First-principles data

compound & symmetry & functional & L* & CIELAB a* & CIELAB b* & colour coordinate C* (CIELAB) \\
\hline
GaIr$_3$W$_2$ & P4/mmm, tetragonal & DFT (r2SCAN) & 80 & 0.00 & 0.00 & 0.00 \\
Ti3C2Sb & P63/mmc & DFT (r2SCAN) & 72 & 10 & 1 & 10 \\
Ca$_2$SbSe & C2/m, monoclinic & r2SCAN+rVV10 & 58 & 15 & 15 & 21 \\
ZnPtTi & P6$_3$/mmc, hexagonal & DFT (r2SCAN) & 83 & -4 & 7 & 8 \\
W2Mo & P-3m1 & DFT (r2SCAN) & 80 & 0.00 & 2 & 2 \\
FeCuGe & P4/nmm & DFT (r2SCAN) & 77 & 1 & -3 & 3 \\
Ga$_2$Zn$_4$Sc & Cmmm, orthorhombic & DFT (r2SCAN) & 83 & -1 & 0.00 & 1 \\
AlTi$_2$O & P6$_3$/mmc, hexagonal & DFT (r2SCAN) & 78 & 1 & 0.00 & 1 \\
Ti4BiSb & I4mm & DFT (r2SCAN) & 72 & 4 & 4 & 5 \\
Sn$_4$As$_3$Se & C2/m, monoclinic & r2SCAN+rVV10 & 87 & -3 & 0.00 & 3 \\
filled skutterudite Ru$_4$LaAs$_{12}$ & - & DFT (r2SCAN) & 75 & -1 & -2 & 2 \\
CuAg$_2$SbSe$_4$ & I$\bar{4}$2m, tetragonal & r2SCAN+rVV10 & 57 & -1 & -11 & 11 \\
GaAuCuTi & F$\bar{4}$3m, cubic & DFT (r2SCAN) & 72 & 4 & 6 & 7 \\
Fe$_2$V$_3$ & P4/mmm, tetragonal & DFT (r2SCAN) & 77 & 3 & -1 & 3 \\
Zr$_5$YN$_4$ & C2/m, monoclinic & DFT (r2SCAN) & 76 & -1 & 8 & 8 \\
RuSrBaO$_4$ & I4mm, tetragonal & DFT (r2SCAN) & 51 & -6 & 2 & 6 \\